[derived from DFT (r²SCAN)] monoclinic AlBrF4 [No. 14]: band gap of the r2SCAN starting point for G0W0 = 2.80 eV